crystal & symmetry & functional & result & expt. \\
\hline
C13H24OS2 & No. 4 & r2SCAN+rVV10 & 11 component of the elastic stiffness tensor in Voigt notation 14.6 GPa; 12 component of the elastic stiffness tensor in Voigt notation 8.5 GPa; 13 component of the elastic stiffness tensor in Voigt notation 8.7 GPa; 22 component of the elastic stiffness tensor in Voigt notation 19.3 GPa; 23 component of the elastic stiffness tensor in Voigt notation 7.9 GPa; 33 component of the elastic stiffness tensor in Voigt notation 20.5 GPa & - \\
Ca3 S7 Sn2 & No. 173 & r2SCAN+rVV10 & calculated SOC-corrected minimum direct gap 1.83 eV & - \\
Ho1 K2 Sc1 Te4 & No. 10 & r2SCAN+rVV10 & average volume per atom 33.3 Å3/atom & - \\
TbZn(110) [Pm-3m]/SrBi2O4(100) [C2/m] junction & - & r2SCAN+rVV10 & minimum atom–atom distance between film and substrate 2.05 Å; interface dipole Δ 1.68 eV & - \\
Hg1 S1 & No. 160 & r2SCAN & volumetric mass density 7.413 g/cc; average nearest-neighbor distance 2.566 Å; length of lattice vector a 4.194 Å; c 30.79 Å; ⟨d⟩ from the Hg site to its 4 NNs 2.567 Å & Hg1 S1 (phase not stated): density = 7.73 g/cm³ \\
Bi2ZnFeO6 & R3 & r2SCAN+U & rms atomic displacement of bismuth per Cartesian direction at 298 K 0.080 Å; rms atomic displacement of zinc per Cartesian direction at 298 K 0.088 Å; rms atomic displacement of iron per Cartesian direction at 298 K 0.077 Å; rms atomic displacement of oxygen per Cartesian direction at 298 K 0.093 Å & - \\
Cr1 K1 Mg1 Se3 & No. 11 & r2SCAN+rVV10 & energy above the hull (EAH) 78 meV/atom; energy of cohesion 3.60 eV per atom; volumetric mass density 3.91 g/cc & - \\
C10H18CaCl2F2N2O4 & No. 4 & r2SCAN+rVV10 & average volume per atom 10.7 Å3/atom & - \\
C1 Cr1 Ni1 & No. 62 & r2SCAN & heat of formation 0.08 eV per atom & - \\
Ag2 La2 Zn3 & No. 12 & r2SCAN & Vzz(La) 8.72 ×10²¹ V/m²; La-site field-gradient asymmetry parameter 0.16; size of the La NMR quadrupolar coupling CQ 43.4 MHz; La NQR frequency ν_NQR (highest line) 9.28 MHz; Vzz(Ag) -7.31 ×10²¹ V/m²; Ag-site field-gradient asymmetry parameter 0.80 & - \\
Fm-3m Au(100) on I41md NbP(001), fit 2 & - & r2SCAN+rVV10 & minimum atom–atom distance between film and substrate 2.67 Å & - \\
Ag5 La6 & No. 71 & r2SCAN & shortest La–Ag bond length 3.22 Å & - \\